{"formula": "rhombohedral SrBON", "sg": "R3c, rhombohedral", "xc": "HSE", "cell volume V (hexagonal axes, 72 atoms) [Å³]": 930.2, "volume per atom [Å³]": 12.92}
{"formula": "trigonal Ba2GeVS6", "sg": "P-3m1, trigonal", "xc": "PET-OMat-S (machine-learned potential)", "cell volume V (10 atoms) [Å³]": 234.5}